First-principles data

Compound & Space group & Theory & Result \\
\hline
YCuZnIn2 & I4mm & PET-OMat-S (machine-learned potential) & unit cell volume (Z = 2) 210.9 Å³; volume per atom 21.09 Å³ \\
β-UO3 & P2_1 & r2SCAN & cell volume 614.8 Å³; number of formula units Z 10 \\